First-principles data

| Crystal | Symmetry | Theory | Result |
|---|---|---|---|
| BaAg2Ge2 | I4/mmm | r2SCAN | cell volume V 229.9 Å³; number of formula units Z 2 |
| tetragonal Cs-Mn-Bi compound CsMnBi | P4/nmm, no. 129 | PBE | unit cell volume 221.5 Å³; number of formula units Z 2 |
| monoclinic SSb$_4$SeTe$_4$ | Pm, no. 6 | r2SCAN+rVV10 | volume of the conventional unit cell 309.8 Å³; number of formula units Z 1 |
| orthorhombic Br$_5$ClHg$_3$ | Cmc2$_1$, no. 36 | r2SCAN+rVV10 | unit-cell volume (36 atoms) 1113 Å³ |
| anti-ThCr2Si2-type BiLa$_2$O$_2$ | - | HSE06 | unit cell volume (10 atoms) 235.9 Å³ |
| L10 NiPd | P4/mmm, no. 123 | PBEsol | volume of the unit cell (Z = 1) 25.19 Å³ |
| orthorhombic Y-Ti compound YTi$_2$ | Cmcm, no. 63 | r2SCAN | unit cell volume (Z = 4) 270.7 Å³ |
| hexagonal close-packed lutetium | - | BLYP | conventional cell volume (2 atoms) 59.86 Å³ |